DFT results

- ruthenium: DFT-PBE unit cell volume (2 atoms) 27.58 Å³
- HfZn3 intermetallic (Pm-3m, no. 221): PET-OMat-S (machine-learned potential) unit cell volume (4 atoms) 66.18 Å³
- Pb4Ti2Ta2O13 (lead titanium tantalum oxide) (Imm2, no. 44): DFT-r2SCAN cell volume 572.9 Å³, number of atoms in the cell 42
- Fe2TeSe3 (Pm): DFT-PBEsol conventional cell volume 102.2 Å³, number of atoms in the cell 6, volume per atom 17.03 Å³
- rock-salt lead telluride (Fm-3m, no. 225): PET-OMat-S (machine-learned potential) unit-cell volume (8 atoms) 284.0 Å³
- Hf2HgSe (hafnium mercury selenide) (P6_3/mmc, no. 194): DFT-r2SCAN unit-cell volume 165.5 Å³, number of atoms in the cell 8
- TaTi5Fe4Cu2 (I4/mmm): DFT-r2SCAN cell volume V 322.8 Å³, number of atoms in the cell 24
- CsCl-type NiMn: DFT-PBEsol unit cell volume (Z = 1) 23.62 Å³